[SCAN] tetragonal Na₂BrCl (#123) (remark: doubtful: it includes the strain energy of another functional's geometry): enthalpy of mixing ΔH_mix from the Fm3̄m end members NaBr and NaCl = 13.25 meV per atom